Simulation summary

At the r2SCAN level, natrite (CNa2O3) shows an energy above hull (E_hull) of 0.0 meV atom⁻¹, a cohesive energy per atom of 4.92 eV/atom and a crystal density of 2.61 g/cm³. In experiments on it, the cohesive energy is 2809.5 kJ/mol (298 K) and the density is 2.53 g/cm³ (293 to 298 K).
At the the study of doping limits (r2SCAN, against HSE06's band edges) level, chalcopyrite AgGaSe2 (space group I-42d) shows an n-type Fermi-level pinning position below the conduction band edge of 0.263 eV and a p-type Fermi level limit above E_v of -0.25 eV.